First-principles data

According to r²SCAN, Fe2AlGe [P4/mmm] has a unscreened plasma energy of free electrons of 4.19 eV, a lowest plasmon of 20.28 eV, a sunlight absorbed by an opaque piece of 48 %, a daylight through a 10 nm film of 31 % and a mean interband ε2 from 800 to 2500 nm of 21.
According to r2SCAN+rVV10, Ge5Te6 [C2/m] has a unscreened plasma energy of free electrons of 3.65 eV, a least unscreened plasma energy over polarisations of 3.51 eV, a lowest plasmon of 16.70 eV, a plasmonic quality −ε1/ε2 at 633 nm of 0.15, a sunlight absorbed by an opaque piece of 35 % and a daylight through a 10 nm film of 12 %.
At the r2SCAN+rVV10 level, Ag3PdBr6Cl2 [C2/m] shows a unscreened plasma energy of free electrons of 1.42 eV, a least unscreened plasma energy over polarisations of 0.93 eV, a lowest plasmon of 17.61 eV, a sunlight absorbed by an opaque piece of 69 %, a daylight through a 10 nm film of 69 % and a width of hyperbolic range of 0.06 eV.
At the r²SCAN level, Zr2Pd2Ga3 [C2/m] shows a unscreened plasma energy of free electrons of 3.38 eV, a least unscreened plasma energy over polarisations of 2.70 eV, a lowest plasmon of 14.82 eV, a plasmonic quality −ε1/ε2 at 633 nm of 0.00, a sunlight absorbed by an opaque piece of 43 % and a daylight through a 10 nm film of 20 %.
According to r²SCAN, Hf3Zr2Ni2 [C2/m] has a unscreened plasma energy of free electrons of 2.89 eV, a least unscreened plasma energy over polarisations of 2.43 eV, a lowest plasmon of 17.08 eV, a plasmonic quality −ε1/ε2 at 633 nm of 0.14, a sunlight absorbed by an opaque piece of 41 % and a daylight through a 10 nm film of 22 %.
According to r²SCAN, ScMg5Pt6 [Cmmm] has a unscreened plasma energy of free electrons of 5.96 eV, a least unscreened plasma energy over polarisations of 4.82 eV, a lowest plasmon of 16.31 eV, a plasmonic quality −ε1/ε2 at 633 nm of 0.59, a sunlight absorbed by an opaque piece of 32 % and a daylight through a 10 nm film of 27 %.
According to r²SCAN, LaMgSn2 [I-42m] has a unscreened plasma energy of free electrons of 1.70 eV, a least unscreened plasma energy over polarisations of 1.42 eV, a lowest plasmon of 12.87 eV, a sunlight absorbed by an opaque piece of 42 %, a daylight through a 10 nm film of 16 % and a width of hyperbolic range of 0.00 eV.
At the r²SCAN level, SrMgCu2Si2 [P-3m1] shows a unscreened plasma energy of free electrons of 4.78 eV, a least unscreened plasma energy over polarisations of 4.07 eV, a lowest plasmon of 1.82 eV, a width of clear window above plasmon of 0.00 eV, a sunlight absorbed by an opaque piece of 49 % and a daylight through a 10 nm film of 40 %.
At the r2SCAN+rVV10 level, AuSnS2 [R-3m] shows a unscreened plasma energy of free electrons of 3.40 eV, a least unscreened plasma energy over polarisations of 2.81 eV, a lowest plasmon of 1.31 eV, an interband onset of 1.86 eV, a width of clear window above plasmon of 0.54 eV and a sunlight absorbed by an opaque piece of 68 %.
According to r²SCAN, Zr3NiIr2Ga2Al [Amm2] has a unscreened plasma energy of free electrons of 3.56 eV, a least unscreened plasma energy over polarisations of 1.58 eV, a lowest plasmon of 16.89 eV, a sunlight absorbed by an opaque piece of 44 %, a daylight through a 10 nm film of 18 % and a width of hyperbolic range of 0.08 eV.
At the r²SCAN level, CaCoRhSi2 [I-4m2] shows a unscreened plasma energy of free electrons of 4.28 eV, a least unscreened plasma energy over polarisations of 3.84 eV, a lowest plasmon of 16.17 eV, a sunlight absorbed by an opaque piece of 46 %, a daylight through a 10 nm film of 33 % and a width of hyperbolic range of 0.00 eV.
According to r²SCAN, CaZn2GaAl [Imm2] has a unscreened plasma energy of free electrons of 6.03 eV, a least unscreened plasma energy over polarisations of 5.97 eV, a lowest plasmon of 13.08 eV, a sunlight absorbed by an opaque piece of 40 %, a daylight through a 10 nm film of 19 % and a width of hyperbolic range of 0.00 eV.
At the r²SCAN level, Ti7Al6 [R-3m] shows a unscreened plasma energy of free electrons of 2.09 eV, a least unscreened plasma energy over polarisations of 1.68 eV, a lowest plasmon of 16.63 eV, a plasmonic quality −ε1/ε2 at 633 nm of 0.19, a sunlight absorbed by an opaque piece of 41 % and a daylight through a 10 nm film of 23 %.
According to r²SCAN, Sc2CuAuC [P4/mmm] has a unscreened plasma energy of free electrons of 5.04 eV, a least unscreened plasma energy over polarisations of 4.86 eV, a lowest plasmon of 12.90 eV, a sunlight absorbed by an opaque piece of 45 %, a daylight through a 10 nm film of 31 % and a width of hyperbolic range of 0.00 eV.
At the r2SCAN+rVV10 level, Y4GaSbTe2 [P2/m] shows a unscreened plasma energy of free electrons of 2.12 eV, a least unscreened plasma energy over polarisations of 1.96 eV, a lowest plasmon of 15.15 eV, a sunlight absorbed by an opaque piece of 60 %, a daylight through a 10 nm film of 46 % and a width of hyperbolic range of 0.00 eV.
According to r²SCAN, TaNb4C4 [I4/m] has a unscreened plasma energy of free electrons of 4.00 eV, a least unscreened plasma energy over polarisations of 3.84 eV, a lowest plasmon of 22.86 eV, a sunlight absorbed by an opaque piece of 42 %, a daylight through a 10 nm film of 21 % and a width of hyperbolic range of 0.00 eV.
According to r²SCAN, LaMg2InSn [Cmcm] has a unscreened plasma energy of free electrons of 3.13 eV, a least unscreened plasma energy over polarisations of 2.94 eV, a lowest plasmon of 12.04 eV, a plasmonic quality −ε1/ε2 at 633 nm of 0.37, a sunlight absorbed by an opaque piece of 36 % and a daylight through a 10 nm film of 20 %.
At the r2SCAN+rVV10 level, La4As2PTe [P2/m] shows a unscreened plasma energy of free electrons of 3.25 eV, a least unscreened plasma energy over polarisations of 3.17 eV, a lowest plasmon of 1.00 eV, a width of clear window above plasmon of 0.35 eV, a sunlight absorbed by an opaque piece of 67 % and a daylight through a 10 nm film of 49 %.
According to r²SCAN, Pt2ZnAl3 [Pmc2_1] has a unscreened plasma energy of free electrons of 5.26 eV, a least unscreened plasma energy over polarisations of 4.22 eV, a lowest plasmon of 19.09 eV, a sunlight absorbed by an opaque piece of 45 %, a daylight through a 10 nm film of 30 % and a width of hyperbolic range of 0.00 eV.
At the r²SCAN level, Mg4Ag15Ga [P4/mmm] shows a unscreened plasma energy of free electrons of 7.72 eV, a least unscreened plasma energy over polarisations of 7.52 eV, a lowest plasmon of 7.43 eV, a plasmonic quality −ε1/ε2 at 633 nm of 4.6, a sunlight absorbed by an opaque piece of 14 % and a daylight through a 10 nm film of 53 %.
According to r²SCAN, NiRuGaAl [Pmmm] has a unscreened plasma energy of free electrons of 4.84 eV, a least unscreened plasma energy over polarisations of 4.70 eV, a lowest plasmon of 20.04 eV, a plasmonic quality −ε1/ε2 at 633 nm of 0.15, a sunlight absorbed by an opaque piece of 46 % and a daylight through a 10 nm film of 28 %.
At the r²SCAN level, ZrPt2Zn2 [P21/m] shows a unscreened plasma energy of free electrons of 4.01 eV, a least unscreened plasma energy over polarisations of 3.42 eV, a lowest plasmon of 13.33 eV, a sunlight absorbed by an opaque piece of 46 %, a daylight through a 10 nm film of 24 % and a width of hyperbolic range of 0.00 eV.
At the r²SCAN level, Sr2Pd4Sb3As [P-4m2] shows a unscreened plasma energy of free electrons of 4.03 eV, a least unscreened plasma energy over polarisations of 2.34 eV, a lowest plasmon of 13.71 eV, a plasmonic quality −ε1/ε2 at 633 nm of 0.91, a sunlight absorbed by an opaque piece of 38 % and a daylight through a 10 nm film of 54 %.
At the r²SCAN level, KHf4CN4 [R-3m] shows a unscreened plasma energy of free electrons of 3.38 eV, a least unscreened plasma energy over polarisations of 0.23 eV, a lowest plasmon of 1.22 eV, an interband onset of 1.29 eV, a width of clear window above plasmon of 0.06 eV and a sunlight absorbed by an opaque piece of 64 %.
At the r²SCAN level, La2Y [P-3m1] shows a unscreened plasma energy of free electrons of 3.31 eV, a least unscreened plasma energy over polarisations of 3.07 eV, a lowest plasmon of 10.47 eV, a plasmonic quality −ε1/ε2 at 633 nm of 0.40, a sunlight absorbed by an opaque piece of 36 % and a daylight through a 10 nm film of 20 %.
According to r²SCAN, Zr3TiO [Pm-3m] has a unscreened plasma energy of free electrons of 4.29 eV, a lowest plasmon of 9.01 eV, a plasmonic quality −ε1/ε2 at 633 nm of 0.02, a sunlight absorbed by an opaque piece of 41 %, a daylight through a 10 nm film of 17 % and a mean interband ε2 from 800 to 2500 nm of 32.
At the r²SCAN level, NaPd3H2 [Cmmm] shows a unscreened plasma energy of free electrons of 4.50 eV, a least unscreened plasma energy over polarisations of 3.60 eV, a plasmonic quality −ε1/ε2 at 633 nm of 0.02, a sunlight absorbed by an opaque piece of 47 %, a daylight through a 10 nm film of 36 % and a width of hyperbolic range of 0.00 eV.
At the r²SCAN level, BaGa4Ge3 [P4/mmm] shows a unscreened plasma energy of free electrons of 6.01 eV, a least unscreened plasma energy over polarisations of 2.48 eV, a lowest plasmon of 12.95 eV, a plasmonic quality −ε1/ε2 at 633 nm of 0.39 and a sunlight absorbed by an opaque piece of 34 %.
According to r²SCAN, Pd8PtAl2 [C2/m] has a unscreened plasma energy of free electrons of 3.37 eV, a least unscreened plasma energy over polarisations of 3.09 eV, a plasmonic quality −ε1/ε2 at 633 nm of 0.47, a sunlight absorbed by an opaque piece of 33 %, a daylight through a 10 nm film of 21 % and a width of hyperbolic range of 0.00 eV.
At the r²SCAN level, La2IrZn3Ga4 [P-4m2] shows a unscreened plasma energy of free electrons of 4.30 eV, a least unscreened plasma energy over polarisations of 4.06 eV, a lowest plasmon of 13.55 eV, a plasmonic quality −ε1/ε2 at 633 nm of 0.32, a sunlight absorbed by an opaque piece of 39 % and a daylight through a 10 nm film of 24 %.
At the r²SCAN level, MgTi3N [Pm-3m] shows a unscreened plasma energy of free electrons of 3.25 eV, a lowest plasmon of 14.56 eV, a sunlight absorbed by an opaque piece of 46 %, a daylight through a 10 nm film of 23 % and a mean interband ε2 from 800 to 2500 nm of 28.
According to r²SCAN, Ti5WRh4 [P4/mmm] has a unscreened plasma energy of free electrons of 4.28 eV, a least unscreened plasma energy over polarisations of 2.21 eV, a lowest plasmon of 11.63 eV, a sunlight absorbed by an opaque piece of 41 %, a daylight through a 10 nm film of 23 % and a width of hyperbolic range of 0.00 eV.